Task: estimate the r2SCAN+rVV10 result for CsLiThSe$_{3}$ (Cmcm, orthorhombic).
Answer: effective hole mass parallel to a 1.4 m_0, c-axis hole effective mass 1.9 m_0 and m*$_{h}$,b 2.0 m_0

Task: estimate the r2SCAN+rVV10 result for AgBi$_{2}$Se$_{3}$Cl (P2$_{1}$/m, monoclinic).
Answer: effective mass of holes at an angle of 21° to [101] 0.50 m_0, effective mass of holes at an angle of 2° to [10$\bar{1}$] 0.54 m_0 and m*$_{h}$,b 0.61 m_0

Task: estimate the r2SCAN+rVV10 result for K$_{2}$BaCdBr$_{6}$ (R3, rhombohedral).
Answer: m$_{h}$* (ab plane) 10 m_0 and c-axis hole effective mass 5.6 m_0

Task: estimate the r2SCAN+U+rVV10 result for ordered Rb$_{0.5}$Li$_{0.5}$FeCl$_{4}$ (C2/m, monoclinic).
Answer: m*$_{h}$,b 1.9 m_0 and hole mass 3° off the a-axis 7.0 m_0

Q: What does DFT-r2SCAN give for RbSb(AsO4)2 (P-3)?
A: The m$_{h}$* (ab plane) is 6.4 m_0 and the c-axis hole effective mass is 2.3 m_0.

Q: What does DFT-r2SCAN give for SrCd$_{2}$UO$_{6}$ (R3, rhombohedral)?
A: The m$_{h}$* (ab plane) is 5.5 m_0 and the c-axis hole effective mass is 7.8 m_0.

Q: What does DFT-r2SCAN give for NaAg$_{2}$(HF$_{2}$)F$_{2}$ (Fmm2, orthorhombic)?
A: The c-axis hole effective mass is 1.1 m_0, the effective hole mass parallel to a is 3.0 m_0 and the m*$_{h}$,b is 48 m_0.

Q: What does r2SCAN+rVV10 give for Ba$_{2}$CaSnSe$_{4}$ (P2/m, monoclinic)?
A: The hole eff. mass (6° from ab-plane normal) is 0.44 m_0, the m*$_{h}$,b is 0.92 m_0 and the hole mass 6° off the a-axis is 1.0 m_0.

Q: What does DFT-r2SCAN give for Ba2CdWO6 (C2/m)?
A: The m*$_{h}$,b is 0.88 m_0, the hole effective mass m$_{h}$* at 9° from the (100) normal is 0.95 m_0 and the hole effective mass at 9 degrees from the crystallographic c direction is 0.99 m_0.

Task: estimate the r2SCAN+rVV10 result for Gd$_{2}$SnI$_{2}$ (P$\bar{3}$m1, trigonal).
Answer: m$_{h}$* (ab plane) 0.63 m_0 and c-axis hole effective mass 13 m_0

Task: estimate the r2SCAN+U+rVV10 result for SrMnCl$_{4}$ (I4$_{1}$/amd, tetragonal).
Answer: m$_{h}$* (ab plane) 3.7 m_0 and c-axis hole effective mass 18 m_0

Task: estimate the r2SCAN+rVV10 result for RbTl2HoBr6 (R3).
Answer: m$_{h}$* (ab plane) 2.8 m_0 and c-axis hole effective mass 15 m_0

Q: What does DFT-r2SCAN give for AgCuCd$_{2}$F$_{8}$ (P$\bar{1}$, triclinic)?
A: The hole mass 3° off the a-axis is 11 m_0 and the hole effective mass at 7 degrees from the crystallographic c direction is 21 m_0.

Task: estimate the DFT-r2SCAN result for alpha-dibismuth trimolybdenum dodecaoxide.
Answer: hole mass 2° off the a-axis 1.3 m_0, hole eff. mass (2° from ab-plane normal) 2.1 m_0 and m*$_{h}$,b 4.7 m_0

Task: estimate the r2SCAN+U result for PbMnPuO5 (C2/c).
Answer: effective mass of holes at an angle of 11° to [10$\bar{1}$] 2.8 m_0, m*$_{h}$,b 3.2 m_0 and effective mass of holes at an angle of 4° to [101] 8.2 m_0

Q: What does DFT-r2SCAN give for RaCuO$_{2}$ (Cmcm, orthorhombic)?
A: The c-axis hole effective mass is 0.36 m_0 and the effective hole mass parallel to a is 15 m_0.